{"formula": "Ba5CaC12O12N12", "sg": "R32", "xc": "r2SCAN+rVV10", "total magnetic moment [μB/formula unit]": 0.00}